Fr₃HBrCl (space group C2/m, No. 12)
functional: r²SCAN
unit cell volume: 1062 Å³
number of formula units Z: 4

CdCm₆Si₂S₁₄ (space group P3, No. 143)
functional: r²SCAN
cell volume (23 atoms): 505.8 Å³

Sr₈Pt₂PdAu (space group P-1, No. 2)
functional: PBEsol
unit cell volume: 459.5 Å³
number of formula units Z: 1

LiNb₂O₅ (space group P-1, No. 2)
functional: r²SCAN
volume of the conventional unit cell: 183.2 Å³
number of atoms in the cell: 16

SrLaMnO₄ (space group Cmcm, No. 63)
functional: r2SCAN+U
unit cell volume: 378.3 Å³
number of formula units Z: 4

CaRuCuSi₂ (space group C2, No. 5)
functional: PBEsol
cell volume (30 atoms): 485.5 Å³

La₄CSeS (space group Imma, No. 74)
functional: PET-MAD-S 1.6 (machine-learned potential)
conventional cell volume: 809.5 Å³
number of formula units Z: 4
volume per atom: 28.91 Å³

RaHgSe₂ (space group Amm2, No. 38)
functional: r2SCAN+rVV10
unit cell volume: 526.6 Å³
number of formula units Z: 4